Computed values

According to diffusion Monte Carlo on cohesion (with LDA's fixed nodes, against r²SCAN+rVV10), yttrium iodide in R-3 has a DMC correction to E_coh of 0.02 eV/atom.
According to diffusion Monte Carlo on cohesion (with LDA's fixed nodes, against r²SCAN+rVV10), AlSi5B23 in P1 has a DMC correction to E_coh of -0.27 eV/atom.
According to diffusion Monte Carlo on cohesion (with LDA's fixed nodes, against r²SCAN), BaAl2I8 in P-4n2 has a DMC correction to E_coh of 0.04 eV/atom.